We ran HSEsol on Bi7TlK16Cl40 (Cm) and found that its unit-cell volume is 3438 Å³ and its number of atoms in the cell is 128.
We ran SevenNet-l3i5 (machine-learned potential) on Zr4SnC2Se (P-6m2) and found that its unit-cell volume (Z = 1) is 139.9 Å³ and its volume per atom is 17.49 Å³.